{"compound": "Al1 In1 P1 Sb1", "space_group": "Pmm2", "method": "r²SCAN", "volume of the conventional unit cell [Å³]": 323.5, "number of formula units Z": 3}
{"compound": "SrNb3O6", "space_group": "P-62m", "method": "r²SCAN", "volume of the conventional unit cell [Å³]": 141.3, "number of atoms in the cell": 10}
{"compound": "Cd1 Pb4 S4 Te1", "space_group": "I4/m", "method": "MACE-MPA-0 (machine-learned potential)", "unit-cell volume [Å³]": 556.9, "number of formula units Z": 2}
{"compound": "Li7 Nb1 O6", "space_group": "R3", "method": "HSE06", "cell volume V (hexagonal axes) [Å³]": 382.2, "number of formula units Z": 3}